Simulation summary

Formula; Symmetry; Functional; Elastic constant (C44) [GPa]; Elastic constant (C55) [GPa]; Elastic constant (C66) [GPa]; Elastic constant (C15) [GPa]; Elastic constant (C25) [GPa]; Elastic constant (C35) [GPa]
Sc6P2O; P2_1/c, monoclinic; r2SCAN; 90.5; 54.2; 72.7; -6.4; 1.9; -12.0